Simulation summary

Within AMSET without the carriers' screening of phonons (r²SCAN's bands fitted to HSE06's, with spin-orbit coupling), Cu2Al2TeS3 [C2, #5] is found to have a relative contribution of polar optical phonons to electron scattering in the pure crystal at 900 K of 97 %, a ratio of the maximum n-type power factor along the best axis to the worst-axis power factor at the same carrier concentration (AMSET, 900 K) of 1.1, a maximum n-type power factor along the best axis at 900 K (AMSET) of 11.7 μW/(cm K²), an AMSET n-type conductivity at 900 K for n = 10¹⁹ cm⁻³ of 69 S/cm and an AMSET-calculated mobility at 900 K for an electron concentration of 10¹⁹ cm⁻³ of 43 cm² V⁻¹ s⁻¹.